Calculations on monoclinic NiCs3O3 [P21/c] (temperature: 300) with Boltzmann equation in r²SCAN+U yield a mean relative phonon linewidth at 300 K (BTE, r2SCAN+U) of 6.47 % and a proportion of κ_lat due to intermode phonon tunnelling at 300 K (Boltzmann transport, r²SCAN+U) of 42.56 %.